Calculated properties

Compound & Space group & Theory & Result \\
\hline
BaPdZn3 & Pm-3m, No. 221 & WC & unit cell volume (5 atoms) 114.4 Å³ \\
CuAu-I-type Ga2SbAs & - & DFT-PBE & unit cell volume 107.3 Å³; number of atoms in the cell 4 \\
Ta5W & C2/m, No. 12 & DFT-r2SCAN & unit cell volume (Z = 2) 211.8 Å³ \\
KLiSrCl4 & P21/m & r2SCAN+rVV10 & unit cell volume 363.7 Å³; number of atoms in the cell 14 \\